DFT results

* 2H-indium arsenide: r2SCAN+rVV10 Bader partial charge averaged over In sites 0.85 e, Bader partial charge averaged over As sites -0.85 e